PBEsol predicts that Nb₅VSn₂ [P4̄m2] has a unit cell volume of 141.3 Å³ and a number of atoms in the cell of 8.